Calculated properties

| compound | space group | functional | total magnetic moment per formula unit [μB] |
|---|---|---|---|
| MgMnGe2O6 | P21/c | r2SCAN+U | 0.00 |